DFT results

crystal & space group & functional & average LO phonon energy [meV] \\
\hline
MgCd$_2$Te$_3$ & Cc, #9 & r2SCAN+rVV10 and r2SCAN & 23 \\
ordered InAs$_{0.75}$P$_{0.25}$ & P$\bar{4}$3m, #215 & r2SCAN+rVV10 and r2SCAN & 32 \\
As$_2$S$_3$O$_{12}$ & P2$_1$/c, #14 & r2SCAN+rVV10 and r2SCAN & 52 \\
ordered Sr$_{0.25}$Ca$_{0.75}$O & Pm$\bar{3}$m, #221 & DFT (r2SCAN) & 63 \\
BaPdF5 & P-1 & DFT (r2SCAN) & 27 \\
SrLaCuTe$_2$Se & Cmcm, #63 & r2SCAN+rVV10 and r2SCAN & 20 \\
perovskite SrHfS3 & Pnma & DFT (r2SCAN) & 34 \\
MgZrIrIn & F$\bar{4}$3m, #216 & DFT (r2SCAN) & 23 \\
MgAs4 & P41212 & DFT (r2SCAN) & 23 \\
BaSe$_2$ (barium diselenide) & C2/c, #15 & r2SCAN+rVV10 and r2SCAN & 16 \\
sinoite (disilicon dinitride oxide) & - & DFT (r2SCAN) & 117 \\
La2ZnTi3O10 & I-4m2 & DFT (r2SCAN) & 71 \\
Y4AgBiS8 & R3m & r2SCAN+rVV10 and r2SCAN & 35 \\
Na3SbS4 & I-43m & DFT (r2SCAN) & 21 \\
CdBeTe$_2$ & Cm, #8 & r2SCAN+rVV10 and r2SCAN & 26 \\
MgHfWO$_6$ & P4$_2$nm, #102 & DFT (r2SCAN) & 83 \\
LiPN2 & I-42d & DFT (r2SCAN) & 110 \\
La$_2$O$_2$(O$_2$) & Amm2, #38 & DFT (r2SCAN) & 58 \\